DFT results

crystal & symmetry & functional & result \\
\hline
C22H12N2 & P21/c & r2SCAN+rVV10 & mean Bader charge (C) 0.08 e; mean Bader charge (H) 0.07 e; mean Bader charge (N) -1.30 e \\
As2 Mg2 Mn1 Rh1 & Ibam, No. 72 & DFT-r2SCAN & mean Bader charge (Mg) 1.62 e; mean Bader charge (Mn) 0.58 e; mean Bader charge (Rh) -0.85 e; mean Bader charge (As) -1.48 e \\